First-principles data

Task: estimate the r²SCAN result for hexagonal Sc3Ru2RhGa3 [No. 189].
Answer: plasma frequency 3.19 eV, rms Fermi velocity 3.35 ×10⁵ m/s, resistivity times mean free path 18.2 ×10⁻¹⁶ Ω m², lowest plasma frequency 3.17 eV, highest plasma frequency 3.25 eV and resistivity times mean free path along best axis 15.2 ×10⁻¹⁶ Ω m²

Task: estimate the r²SCAN result for tetragonal LaIrCuGe2 [No. 119].
Answer: plasma frequency 4.29 eV, rms Fermi velocity 4.82 ×10⁵ m/s, resistivity times mean free path 15.1 ×10⁻¹⁶ Ω m², lowest plasma frequency 3.61 eV, highest plasma frequency 5.40 eV and resistivity times mean free path along best axis 10.7 ×10⁻¹⁶ Ω m²

Task: estimate the r²SCAN result for monoclinic La2FeSi2 [No. 12].
Answer: plasma frequency 1.20 eV, rms Fermi velocity 1.60 ×10⁵ m/s, resistivity times mean free path 60.7 ×10⁻¹⁶ Ω m², lowest plasma frequency 1.02 eV, highest plasma frequency 1.39 eV and resistivity times mean free path along best axis 45.8 ×10⁻¹⁶ Ω m²

Q: What does r²SCAN give for monoclinic Ba3InGa [No. 12]?
A: The plasma frequency is 1.78 eV, the rms Fermi velocity is 3.17 ×10⁵ m/s, the resistivity times mean free path is 55.0 ×10⁻¹⁶ Ω m², the lowest plasma frequency is 0.88 eV, the highest plasma frequency is 2.71 eV and the resistivity times mean free path along best axis is 25.4 ×10⁻¹⁶ Ω m².

Q: What does r²SCAN give for orthorhombic SrAuSn3 [No. 65]?
A: The plasma frequency is 4.17 eV, the rms Fermi velocity is 7.91 ×10⁵ m/s, the resistivity times mean free path is 23.7 ×10⁻¹⁶ Ω m², the lowest plasma frequency is 2.44 eV, the highest plasma frequency is 4.91 eV and the resistivity times mean free path along best axis is 18.0 ×10⁻¹⁶ Ω m².

Q: What does r²SCAN give for monoclinic Ti4Nb2C3P3 [No. 15]?
A: The plasma frequency is 2.95 eV, the rms Fermi velocity is 3.74 ×10⁵ m/s, the resistivity times mean free path is 21.7 ×10⁻¹⁶ Ω m², the lowest plasma frequency is 2.24 eV, the highest plasma frequency is 3.27 eV and the resistivity times mean free path along best axis is 17.6 ×10⁻¹⁶ Ω m².

Task: estimate the r²SCAN result for monoclinic NiAgZn4 [No. 12].
Answer: plasma frequency 7.02 eV, rms Fermi velocity 9.67 ×10⁵ m/s, resistivity times mean free path 9.91 ×10⁻¹⁶ Ω m², lowest plasma frequency 6.45 eV, highest plasma frequency 7.54 eV and resistivity times mean free path along best axis 9.11 ×10⁻¹⁶ Ω m²

Task: estimate the r²SCAN result for orthorhombic NiRhGe [No. 62].
Answer: plasma frequency 2.70 eV, rms Fermi velocity 2.22 ×10⁵ m/s, resistivity times mean free path 16.1 ×10⁻¹⁶ Ω m², lowest plasma frequency 2.30 eV, highest plasma frequency 3.12 eV and resistivity times mean free path along best axis 12.7 ×10⁻¹⁶ Ω m²

Q: What does r2SCAN+U give for tetragonal Ba2FeO4 [No. 139]?
A: The plasma frequency is 2.13 eV, the rms Fermi velocity is 5.56 ×10⁵ m/s, the resistivity times mean free path is 61.6 ×10⁻¹⁶ Ω m², the lowest plasma frequency is 0.32 eV, the highest plasma frequency is 2.60 eV and the resistivity times mean free path along best axis is 41.5 ×10⁻¹⁶ Ω m².

Q: What does r²SCAN give for tetragonal Mg3Ag2Al [No. 123]?
A: The plasma frequency is 6.98 eV, the rms Fermi velocity is 11.1 ×10⁵ m/s, the resistivity times mean free path is 11.8 ×10⁻¹⁶ Ω m², the lowest plasma frequency is 6.94 eV, the highest plasma frequency is 7.00 eV and the resistivity times mean free path along best axis is 11.7 ×10⁻¹⁶ Ω m².

Q: What does r²SCAN give for ZrTi2Fe [P4/mmm]?
A: The plasma frequency is 4.28 eV, the rms Fermi velocity is 3.21 ×10⁵ m/s, the resistivity times mean free path is 9.25 ×10⁻¹⁶ Ω m², the lowest plasma frequency is 3.45 eV, the highest plasma frequency is 4.64 eV and the resistivity times mean free path along best axis is 8.08 ×10⁻¹⁶ Ω m².

Q: What does r²SCAN give for tetragonal Zr4AlGe7 [No. 119]?
A: The plasma frequency is 2.69 eV, the rms Fermi velocity is 5.44 ×10⁵ m/s, the resistivity times mean free path is 38.7 ×10⁻¹⁶ Ω m², the lowest plasma frequency is 1.82 eV, the highest plasma frequency is 3.03 eV and the resistivity times mean free path along best axis is 30.7 ×10⁻¹⁶ Ω m².